cobalt palladium carbide (Co<sub>3</sub>PdC) (No. 221); rSCAN; unit cell volume (5 atoms) 54.92 Å³
MgYSc<sub>4</sub> intermetallic (No. 123); PET-OMat-S (machine-learned potential); unit-cell volume (Z = 1) 153.6 Å³